Simulation summary

compound	symmetry	method	constant-volume heat capacity (Cv, 50 K) [J/(mol K)]	constant-volume heat capacity (Cv, 100 K) [J/(mol K)]	constant-volume heat capacity (Cv, 200 K) [J/(mol K)]	constant-volume heat capacity (Cv, 298 K) [J/(mol K)]	constant-volume heat capacity (Cv, 600 K) [J/(mol K)]	constant-volume heat capacity (Cv, 1000 K) [J/(mol K)]	observed
Cd1 Ru1 Y4	F-43m	r2SCAN	73.8	121.2	141.6	145.8	148.8	149.4	-
SnSe2	I-42d	r2SCAN+rVV10	33.9	53.7	67.5	71.4	73.8	74.4	SnSe2 (P-3m1): heat capacity 76.7 J/(mol K) (298.15 K)
DyCo3B2	P6/mmm	r2SCAN	19.2	55.8	100.2	121.8	141.6	146.4	-
Ba1 Mo3 Se3	P63/m	r2SCAN	53.2	113.4	154.0	164.5	172.2	173.6	-
MgB7	Imma	r2SCAN	4.8	17.6	56.8	97.6	161.6	184.0	-
MgFeCr4O8	Cm	r2SCAN+U	18	70	183	251	319	337	-
Ir2 S4 Zn1	Fd-3m	r2SCAN	28.0	74.2	130.9	151.9	168.7	172.2	-
Mg2 O8 P2 Sr1	P-3	r2SCAN	44	96	169	214	282	307	-
Ba2 Se2 Si1 Te2	P21/m	r2SCAN+rVV10	88.2	130.2	156.8	165.2	172.2	173.6	-
ordered Zr0.5Ti0.5F3	R-3m	r2SCAN+U	22.0	47.2	73.6	84.8	95.6	98.0	-
AuCr2Se4	Fd-3m	r2SCAN	56.0	114.1	154.7	165.2	172.2	173.6	-
As3 Bi1 Ga4	Amm2	r2SCAN+rVV10	64.0	127.2	175.2	188.0	196.8	198.4	-
Cd3 S1 Se2	Cc	r2SCAN+rVV10	61.8	104.4	134.4	142.2	147.6	148.8	-
La1 Pd2 Si2	I4/mmm	r2SCAN	39.5	77.5	107.5	116.0	122.5	124.0	-
breathing pyrochlore CuInCr4Se8	-	r2SCAN	94	214	304	328	343	347	-
Cr3 Mg2 S8 Sc1	R-3m	r2SCAN	43	144	265	307	337	344	-